DFT results

r²SCAN+rVV10 gives La4GeBiN [Cmcm] a mean Bader basin volume (La) of 25.3 Å³, a mean Bader basin volume (Ge) of 41.2 Å³, a mean Bader basin volume (Bi) of 45.8 Å³ and a mean Bader basin volume (N) of 15.0 Å³.

r²SCAN predicts that Nb13In2 [P-1, #2] has a mean Bader basin volume (Nb) of 18.0 Å³ and a mean Bader basin volume (In) of 21.2 Å³.

r²SCAN predicts that CaY2Al [Immm] has a mean Bader basin volume (Ca) of 16.6 Å³, a mean Bader basin volume (Y) of 30.0 Å³ and a mean Bader basin volume (Al) of 43.0 Å³.

r²SCAN+U+rVV10 predicts that Cr2BrCl3 [Pm, #6] has a mean Bader basin volume (Cr) of 12.0 Å³, a mean Bader basin volume (Br) of 32.3 Å³ and a mean Bader basin volume (Cl) of 28.7 Å³.

r²SCAN predicts that Pd15PtIn4 [P4/mmm, #123] has a mean Bader basin volume (Pd) of 16.0 Å³, a mean Bader basin volume (Pt) of 17.2 Å³ and a mean Bader basin volume (In) of 14.5 Å³.

r²SCAN gives La2ZnIn2 [C2/m, #12] a mean Bader basin volume (La) of 26.8 Å³, a mean Bader basin volume (Zn) of 22.6 Å³ and a mean Bader basin volume (In) of 32.7 Å³.

r²SCAN+U gives Ra2Mn(OH)6 [P2_1/c, #14] a mean Bader basin volume (Ra) of 26.7 Å³, a mean Bader basin volume (Mn) of 10.3 Å³, a mean Bader basin volume (O) of 15.9 Å³ and a mean Bader basin volume (H) of 2.4 Å³.

r²SCAN predicts that NbV2C2 [R-3m, #166] has a mean Bader basin volume (Nb) of 10.8 Å³, a mean Bader basin volume (V) of 11.4 Å³ and a mean Bader basin volume (C) of 11.1 Å³.

r²SCAN gives Mo5Mn5Si6 [Amm2] a mean Bader basin volume (Mo) of 15.2 Å³, a mean Bader basin volume (Mn) of 10.6 Å³ and a mean Bader basin volume (Si) of 13.7 Å³.

r²SCAN predicts that BaAgAu3 [Cmcm, #63] has a mean Bader basin volume (Ba) of 26.3 Å³, a mean Bader basin volume (Ag) of 20.5 Å³ and a mean Bader basin volume (Au) of 25.2 Å³.

r²SCAN+U predicts that NaNi2P3O10 [P21/m] has a mean Bader basin volume (Na) of 8.4 Å³, a mean Bader basin volume (Ni) of 8.9 Å³, a mean Bader basin volume (P) of 2.8 Å³ and a mean Bader basin volume (O) of 14.0 Å³.

r²SCAN gives Mg2CuSn [P2_1/m, #11] a mean Bader basin volume (Mg) of 7.2 Å³, a mean Bader basin volume (Cu) of 27.1 Å³ and a mean Bader basin volume (Sn) of 36.7 Å³.

r²SCAN gives Hf2ZrNiPd3As4 [Pm, #6] a mean Bader basin volume (Hf) of 13.9 Å³, a mean Bader basin volume (Zr) of 13.6 Å³, a mean Bader basin volume (Ni) of 13.1 Å³, a mean Bader basin volume (Pd) of 18.3 Å³ and a mean Bader basin volume (As) of 21.0 Å³.

r²SCAN predicts that TiRh6Ga [P4/mmm, #123] has a mean Bader basin volume (Ti) of 8.8 Å³, a mean Bader basin volume (Rh) of 15.2 Å³ and a mean Bader basin volume (Ga) of 10.8 Å³.

r²SCAN gives AgAlGe2O6 [C2/c, #15] a mean Bader basin volume (Ag) of 19.6 Å³, a mean Bader basin volume (Al) of 3.6 Å³, a mean Bader basin volume (Ge) of 7.8 Å³ and a mean Bader basin volume (O) of 16.5 Å³.

r²SCAN predicts that MgMn3Rh4 [Pmmm, #47] has a mean Bader basin volume (Mg) of 4.9 Å³, a mean Bader basin volume (Mn) of 10.6 Å³ and a mean Bader basin volume (Rh) of 19.0 Å³.

r²SCAN+U gives CeMo3(BO3)4 [R32, #155] a mean Bader basin volume (Ce) of 18.1 Å³, a mean Bader basin volume (Mo) of 12.7 Å³, a mean Bader basin volume (B) of 1.5 Å³ and a mean Bader basin volume (O) of 13.6 Å³.

r²SCAN gives Pb3RuO7 [Cmmm, #65] a mean Bader basin volume (Pb) of 17.3 Å³, a mean Bader basin volume (Ru) of 10.1 Å³ and a mean Bader basin volume (O) of 13.0 Å³.

r²SCAN+rVV10 predicts that RbKPaBr6 [P-31c, #163] has a mean Bader basin volume (Rb) of 29.5 Å³, a mean Bader basin volume (K) of 22.3 Å³, a mean Bader basin volume (Pa) of 20.8 Å³ and a mean Bader basin volume (Br) of 44.6 Å³.

r²SCAN gives YCu4Au [F-43m] a mean Bader basin volume (Y) of 13.7 Å³, a mean Bader basin volume (Cu) of 13.2 Å³ and a mean Bader basin volume (Au) of 21.9 Å³.

r²SCAN predicts that ZrCr5P3 [P2_1/m, #11] has a mean Bader basin volume (Zr) of 13.7 Å³, a mean Bader basin volume (Cr) of 10.7 Å³ and a mean Bader basin volume (P) of 17.6 Å³.

r²SCAN gives BaPdMoO6 [P312, #149] a mean Bader basin volume (Ba) of 25.7 Å³, a mean Bader basin volume (Pd) of 11.2 Å³, a mean Bader basin volume (Mo) of 8.6 Å³ and a mean Bader basin volume (O) of 15.0 Å³.

r²SCAN predicts that C15 CaPd2 has a mean Bader basin volume (Ca) of 13.6 Å³ and a mean Bader basin volume (Pd) of 21.4 Å³.

r²SCAN+U gives CaV4O9 [P4/n, #85] a mean Bader basin volume (Ca) of 11.4 Å³, a mean Bader basin volume (V) of 8.0 Å³ and a mean Bader basin volume (O) of 14.4 Å³.